r2SCAN run on SrPdP in P63/mmc finished: volume = 22.1 Å³/atom
PBEsol run on InGa2P3 in Cmc21 (remark: doubtful) finished: mean electronic relative permittivity = 10.63, long-wavelength refractive index (mean over directions) = 3.261
r2SCAN run on Li3RuCl8 in C222 finished: largest spin moment within a sphere = 1.67 μB
r2SCAN run on DyCu2Ge2 in I4/mmm finished: mean Bader charge (Dy) = 1.62 e, mean Bader charge (Cu) = -0.15 e, mean Bader charge (Ge) = -0.66 e
r2SCAN+U run on Li4BiNiO6 in C2 finished: Curie Weiss temperature = -2.3 K
r2SCAN run on Mg8Au3Bi2 in Cmmm finished: states at the Fermi level = 0.22 per eV per atom
r2SCAN+rVV10 run on Y3Sc3RuBi2 in P-62m finished: site moments (Y) = 0.04 μB, site moments (Ru) = 0.09 μB
r2SCAN run on Tl2PdF8 in C2/m finished: distance to the next valence band of its spin = 0.31 eV
r2SCAN run on Ti2Ni2PtCuAl2 in P-4m2 finished: absorption of a small sphere in water (400 to 700 nm) = 12 μm²/μm³, absorption of a small sphere in water (700 to 1350 nm) = 7.7 μm²/μm³
r2SCAN+rVV10 run on Pd(111) deposited on rutile-type SiO2(100) (remark: this method failed a lab check: a work of adhesion's change between two substrates) finished: work of separation = 0.48 J/m², work of adhesion (at most twice the metal's surface energy) = 0.48 J/m², contact angle = 138 degrees
r2SCAN run on Th6Mn23-type Hf6Co23 finished: density = 10.84 g/cm³, energy above competing phases = -26 meV/atom, cohesive energy = 5.28 eV/atom, states at Fermi level = 0.69 per eV per atom
r2SCAN run on Ni6PtCu5 in Immm finished: states at Fermi level with spin-orbit coupling = 0.86 per eV per atom, cohesive energy with spin-orbit coupling = 4.30 eV/atom